PdSi(011) on BAs(111)B
functional: r2SCAN+rVV10
remark: this method failed a lab check: work of separation
work of separation: 2.02 J/m²

NdHoCl3 (C2/m, monoclinic)
functional: hybrid DFT (HSE06)
remark: 4f levels left out
calculated band gap: 1.1 eV

V2Fe4BeSi (113) (P4/mmm, tetragonal), spin-paired calculation
functional: DFT (r2SCAN)
work function: 4.5 eV

KBa2NpO5 (Immm, orthorhombic)
functional: DFT (r2SCAN)
sizes of spin moments (with spin-orbit coupling, Np): 1.70 μB

Ba4SbTe2Cl (I4/mmm, tetragonal)
functional: mBEEF
volume: 43 Å³ per atom

Th2Zn17-type Gd2Fe17
functional: DFT (r2SCAN)
states at the Fermi level: 0.47 per eV per atom

β-Ga2O3(100) with a TaB2 overlayer
functional: r2SCAN with HSE06 band edges
remark: this method failed its lab check
electron barrier: 0.33 eV
hole barrier: 3.86 eV

Mn9Co7 (Pm-3m, cubic)
functional: DFT (r2SCAN)
log moment slope with log volume: 0.51
hydrostatic bulk modulus: 170 GPa